Calculated properties

Within r2SCAN, rhombohedral RbTaF₆ in No. 148 is found to have a volume of the unit cell (hexagonal axes, Z = 3) of 389.0 Å³.